First-principles data

We ran r2SCAN on MgSi2B12 [Aem2] and found that its cell volume V (Z = 4) is 563.4 Å³.
We ran PBE on AlGaInN3 [Imm2] and found that its conventional cell volume is 126.1 Å³, its number of formula units Z is 2 and its volume per atom is 10.51 Å³.
When 4H-SnS2 is calculated with PBE+D3(BJ), the cell volume is 135.2 Å³ and the number of atoms in the cell is 6.
We ran SevenNet-l3i5 (machine-learned potential) on AlNbO4 [Cmmm] and found that its unit cell volume (12 atoms) is 128.1 Å³.
When NiAs-type SnIr is calculated with PET-OMat-S (machine-learned potential), the unit cell volume is 79.64 Å³, the number of atoms in the cell is 4 and the volume per atom is 19.91 Å³.
We ran r2SCAN on Sc6As4SeS [C2] and found that its unit-cell volume (24 atoms) is 482.4 Å³.
When Zn6SeS2Te3 [P31m] is calculated with Stillinger-Weber (force field), the conventional cell volume is 296.6 Å³, the number of formula units Z is 1 and the volume per atom is 24.72 Å³.
We ran PBEsol on Ta2NiO6 [Cmmm] (remark: not the ground state) and found that its unit cell volume (Z = 4) is 403.4 Å³.
When cubic Laves phase Pd2Sr is calculated with r2SCAN, the unit cell volume is 485.8 Å³ and the number of atoms in the cell is 24.
We ran PBE+U on Sb4CoNi3O12 [P-1] and found that its unit-cell volume is 237.4 Å³ and its number of formula units Z is 1.
When Sn3AgEu [I4mm] is calculated with r2SCAN, the unit cell volume is 275.9 Å³ and the number of atoms in the cell is 10.
When LaAs2 [P2_1/c] is calculated with PBEsol, the unit cell volume is 290.6 Å³ and the number of atoms in the cell is 12.
We ran r2SCAN on YPdZn [P-62m] and found that its unit cell volume (9 atoms) is 175.5 Å³.
We ran r2SCAN+rVV10 on VF5 [I4] and found that its unit cell volume is 153.8 Å³, its number of formula units Z is 2 and its volume per atom is 12.82 Å³.
We ran PET-MAD-S 1.6 (machine-learned potential) on NbZr2TiSi4 [Pmmm] and found that its unit cell volume (8 atoms) is 133.5 Å³.
When thiospinel Sc2MnS4 is calculated with r2SCAN, the unit cell volume (56 atoms) is 1193 Å³.
When Ca4BiSbO [I4mm] is calculated with MACE-MPA-0 (machine-learned potential), the volume of the unit cell is 376.3 Å³, the number of formula units Z is 2 and the volume per atom is 26.88 Å³.
We ran r2SCAN on Sr2Ir2GaGe [P4mm] and found that its unit-cell volume is 140.4 Å³ and its number of atoms in the cell is 6.
When BaCaSnBi [Pmmm] is calculated with BEEF-vdW, the volume of the conventional unit cell is 140.7 Å³, the number of atoms in the cell is 4 and the volume per atom is 35.18 Å³.
We ran r2SCAN on MoGe2 [P6222] and found that its cell volume V (9 atoms) is 135.3 Å³.
We ran PBE on Na [Fm-3m] and found that its cell volume V is 144.8 Å³ and its number of atoms in the cell is 4.
When TaLi3S4 [C2] is calculated with r2SCAN, the volume of the conventional unit cell is 559.7 Å³ and the number of formula units Z is 4.
We ran BLYP on NiS [Fm-3m] and found that its volume of the unit cell is 113.7 Å³, its number of formula units Z is 4 and its volume per atom is 14.22 Å³.
We ran LDA on BiSb3Se6 [R3m] and found that its unit cell volume (hexagonal axes, Z = 3) is 777.4 Å³.
We ran r2SCAN+rVV10 on Te24O49 [P1] and found that its volume of the conventional unit cell is 1060 Å³ and its number of atoms in the cell is 73.
We ran PBEsol on YNbO4 [P2/c] and found that its conventional cell volume is 144.2 Å³ and its number of atoms in the cell is 12.
We ran HSE06 on Sc4AsP2Te [Cmmm] and found that its volume of the conventional unit cell (Z = 2) is 329.7 Å³ and its volume per atom is 20.61 Å³.
When Sn3Zr5 [P6_3/mcm] is calculated with B3LYP, the volume of the unit cell (Z = 2) is 372.3 Å³.
We ran r2SCAN+rVV10 on AlNi4Ge3 [Im-3m] and found that its unit cell volume is 194.0 Å³ and its number of formula units Z is 2.
When MgSc4B4ON2 [P-3m1] is calculated with r2SCAN, the cell volume V (12 atoms) is 126.7 Å³.
We ran r2SCAN on wolframite-type MoMnO4 [P2/c] and found that its conventional cell volume (Z = 2) is 134.0 Å³.
We ran r2SCAN+U on VNaSi2O6 pyroxene and found that its volume of the unit cell (Z = 4) is 427.6 Å³ and its volume per atom is 10.69 Å³.